r2SCAN run on PaCo12B6 (R-3m) finished: unit-cell volume (hexagonal axes, 57 atoms) = 552.9 Å³
WC run on CdZnS2 (Pmn2_1) finished: cell volume V = 174.7 Å³, number of formula units Z = 2, volume per atom = 21.84 Å³
HSE06 run on Ga9As8N (P1) finished: unit cell volume (Z = 3) = 1149 Å³
PBEsol run on TaRu4CN4 (P3m1) finished: cell volume (10 atoms) = 102.3 Å³
PET-MAD-S 1.6 (machine-learned potential) run on Nb2VAu2 (I4/mmm) finished: unit cell volume = 168.7 Å³, number of atoms in the cell = 10, volume per atom = 16.87 Å³
vdW-DF3-opt2 run on LiCuSe (P6_3/mmc) finished: conventional cell volume = 99.41 Å³, number of formula units Z = 2
r2SCAN run on BaIrGe3 (Cmcm) finished: unit cell volume = 436.4 Å³, number of formula units Z = 4
HSE06 run on Pb2MgSnS4 (P2/m) finished: unit-cell volume (8 atoms) = 191.4 Å³